DFT results

Ni4Y8Ba5O21 (I4/m); r²SCAN+U; number of electrons in occupied 5p states per Ba atom: 5.9; occupied Ba 5p band center relative to the valence band maximum: -11.33 eV; number of electrons in occupied 4d states per Y atom: 1.3; occupied Y 4d band center relative to the valence band maximum: -2.97 eV; number of electrons in occupied 3d states per Ni atom: 8.2; occupied Ni 3d band center relative to the valence band maximum: -3.03 eV
NbNaKCl6 (P-31c); r²SCAN+rVV10; mh* (ab plane): 6.1 m₀; c-axis hole effective mass: 8.7 m₀
Ni2IrV2Si4 (P3m1), uniaxially strained by +2% along [0001]; GGA-PBEsol; a: 3.800 Å; unit-cell parameter c: 10.19 Å; ρ: 6.829 g/cm^3; mean nearest-neighbor separation: 2.370 Å; shortest Ni nearest-neighbour distance: 2.344 Å; longest Ni–neighbour distance in the first coordination sphere: 2.454 Å
Bi2BaO6 (Fddd), negative charge carriers (e⁻); r²SCAN with spin–orbit coupling; Seebeck coefficient S at T = 300 K and doping concentration 1e+18 cm⁻³: -396 uV/K; Seebeck coefficient S at T = 300 K and doping concentration 1e+19 cm⁻³: -207 uV/K; Seebeck coefficient S at T = 300 K and doping concentration 1e+20 cm⁻³: -66 uV/K
Rh3LuC (Pm-3m); r²SCAN; electric field gradient Vzz at Lu: 0.00 ×10²¹ V/m²; electric field gradient Vzz at Rh: 1.19 ×10²¹ V/m²; Rh quadrupolar asymmetry parameter ηQ: 0.00; electric field gradient Vzz at C: 0.00 ×10²¹ V/m²
YCr3(BO3)4 (R32); r²SCAN+U and HSE06; static dielectric constant κ: 10
MnNiSe2 (P-3m1), temp. 600 K; r²SCAN; a-axis phonon thermal conductivity κph: 1.8 W m-1 K-1; lattice thermal conductivity along the b axis: 1.8 W m-1 K-1; lattice thermal conductivity κl in the c direction: 2.0 W m-1 K-1
Er2V2O7 (Fd-3m); r²SCAN+U; Curie temperature (Tc) without the contribution of 4f moments: 60 K; magnetic ordering temperature in the mean-field approximation with 4f moments omitted: 87 K; θCW without 4f moments: 87 K; magnon bandwidth W: 60 meV; spin wave stiffness D: 106 meV Å²; micromagnetic exchange stiffness: 0.69 pJ/m